First-principles data

In2Al4P3Sb3 in P3m1, #156 | SG4 | unit-cell volume (12 atoms) 312.8 Å³ | volume per atom 26.07 Å³
Ni18Al4GaSi in I4/mmm | DFT-r2SCAN | unit cell volume 522.4 Å³ | number of formula units Z 2 | volume per atom 10.88 Å³
LiRuS3 in R-3, #148 | rVV10 | unit cell volume (hexagonal axes, 30 atoms) 531.1 Å³
sinoite (disilicon dinitride oxide) | r2SCAN+D3 | volume of the unit cell 234.8 Å³ | number of atoms in the cell 20
Zr2Mo3WO16 in P1, #1 | DFT-PBEsol | unit-cell volume 283.4 Å³ | number of formula units Z 1
Fr4PtS in P4/mmm, #123 | DFT-r2SCAN | conventional cell volume (Z = 1) 286.2 Å³ | volume per atom 47.70 Å³
BiTiSbO6 in P312, #149 | DFT-r2SCAN | unit cell volume (9 atoms) 117.5 Å³
ordered Ta0.5Nb0.5CuSi2 in P4mm, #99 | optPBE-vdW | cell volume (8 atoms) 115.2 Å³